Q: What does r2SCAN+U ΔSCF, scaled to measurement give for LiCaMg3N3 [R3m]?
A: The predicted lowest Ce³⁺ 4f → 5d excitation energy is 1.85 eV.

Q: What does a learned potential give for Ge0.32Si0.16Sb0.07Te0.234Se0.216 glass?
A: The dens. is 4.580 g/cc, the total atomic number density is 33.157 atoms/nm³ and the average coordination number is 3.088.

Q: What does PET-OMat-S (machine-learned potential) give for CaCdAl4Ge2 [R-3m]?
A: The modulus of rigidity (Hill average) is 18.23 GPa, the Young's modulus E in the Hill approximation is 48.67 GPa, the second-order elastic constant C11 is 79.17 GPa, the second-order elastic constant C12 is 36.43 GPa, the second-order elastic constant C13 is 38.63 GPa and the second-order elastic constant C33 is 59.80 GPa.

Task: estimate the DFT-r2SCAN result for Ni3Al [Fm-3m].
Answer: net magnetization 0.00 μB per atom
Measurements on Ni3Al (L12, Pm-3m) find a saturation moment per atom of 0.0575 μB.

Q: What does DFT-r2SCAN give for AcH(CN2) [P21/m]?
A: The average volume per atom is 14.5 Å³/atom.

Q: What does DFT-r2SCAN give for calcium metaborate-I?
A: The electronic dielectric permittivity ε_el (r2SCAN meta-GGA) is 2.73.

Q: What does DFT-r2SCAN give for ScSn [Pnma]?
A: The avg. Im ε_inter for λ from 800 to 2500 nm is 24.

Q: What does r2SCAN with spin–orbit coupling give for lithium monoarsenide [P21/c] (remark: The undoped crystal's own electrons and holes change the coefficient by 10 μV/K or more up to 10¹⁹ per cm³ at 900 K, and the second set's often at heavier doping and lower temperature too. Those values hang on the gap, and on giving electrons and holes the same relaxation time. r2SCAN usually makes a gap too narrow. HSE06 gives these bands a gap of 0.98 eV)?
A: The Seebeck coefficient α at 600 K without doping is 98 μV K⁻¹ and the Seebeck coefficient α at 900 K without doping is 94 μV K⁻¹.

Q: What does DFT-r2SCAN give for Tl on top of ZnS(110)?
A: The interface energy is 0.41 J m-2.

Q: What does r2SCAN with HSE06 band edges give for the hafnium self-interstitial in hafnium zirconate [Cmmm] (remark: further charges may be stable)?
A: The (4+/2+) thermodynamic transition level above the valence band edge is 3.83 eV, the (4+/2+) thermodynamic transition level below the conduction band edge is 1.47 eV, the (2+/0) thermodynamic transition level above the valence band edge is 4.61 eV, the (2+/0) thermodynamic transition level below the conduction band edge is 0.69 eV, the acceptor ionization energy (0/1-) is 4.74 eV and the (0/1-) thermodynamic transition level below the conduction band edge is 0.56 eV.

Task: estimate the r2SCAN+U result for MnP2O7 [P-1] (at T = 300 K).
Answer: upper cut-off frequency enclosing 50% of the integrated spectral thermal conductivity κ(ω) for 100 nm grains 119 1/cm and upper cut-off frequency enclosing 90% of the integrated spectral thermal conductivity κ(ω) for 100 nm grains 323 1/cm

Task: estimate the r2SCAN+U result for NbVF6 [Fm-3m].
Answer: V NQCC (absolute value) 2.97 MHz, highest nuclear quadrupole resonance frequency of vanadium 0.636 MHz, principal component of the electric field gradient at the fluorine site 9.33 ×10²¹ V/m² and EFG asymmetry parameter η at the F site 0.52

Q: What does DFT-r2SCAN give for ZrPt6Ag [Amm2]?
A: The average volume per atom is 16.0 Å³/atom.

Task: estimate the DFT-r2SCAN result for Rb2Ba(CO3)2 [R-3m].
Answer: ΔE_hull 25 meV per atom, cohesive energy 5.37 eV per atom and crystallographic density D_x 3.75 g/cc

Task: estimate the DFT-r2SCAN result for Ta7In [Cmmm].
Answer: optical dielectric constant (real part, 633 nm) -2.3 and Im(ε) at 633 nm 23

Task: estimate the r2SCAN+rVV10 result for Sr3In2As4 [C2/c] (at T = 600 K).
Answer: a-axis phonon thermal conductivity κ_ph 0.66 W/(m·K), b-axis lattice thermal conductivity 0.70 W/(m·K) and c-axis lattice thermal conductivity 0.51 W/(m·K)